{"compound": "TiSi2-type TiGe2", "method": "r2SCAN meta-GGA", "ratio of the second-greatest to the greatest of the three principal plasma energies": 0.97, "share of sunlight that a flat surface absorbs [%]": 42, "transmittance of daylight through a film 10 nm thick [%]": 19, "plasmonic quality −ε1/ε2 at 633 nm": 0.00, "reflectance at 633 nm [%]": 52, "contrast of the reflectance between polarisations at 633 nm [points]": 10}
{"compound": "Sc4C2As", "space_group": "Cmcm", "method": "r2SCAN meta-GGA", "remark": "only rough, in a semimetal", "ratio of the second-greatest to the greatest of the three principal plasma energies": 0.95}